## C2/m Pt3Si(110) on Pbam Y4C5(110)
r²SCAN+rVV10 results
work per unit area to separate the interface into two free surfaces: 2.76 J m⁻²
shortest nearest-neighbor distance across the interface: 2.03 Å
ΔΦ (film relative to the substrate): 1.83 eV

## Aem2 Ta3S2(010) on P6/mmm NbB2(0001)
r²SCAN+rVV10 results
work per unit area to separate the interface into two free surfaces: 2.10 J m⁻²
shortest nearest-neighbor distance across the interface: 2.41 Å
ΔΦ (film relative to the substrate): 0.32 eV

## hcp Os(10-10) covered by bcc W(110), fit 2
r²SCAN+rVV10 results
work per unit area to separate the interface into two free surfaces: 6.61 J m⁻²
shortest nearest-neighbor distance across the interface: 2.52 Å
ΔΦ (film relative to the substrate): -0.263 eV

## fergusonite GdNbO4(22-1) covered by tetragonal TiAl(101)
r²SCAN+rVV10 results
remark: this method failed a lab check: work of separation
work per unit area to separate the interface into two free surfaces: 1.81 J m⁻²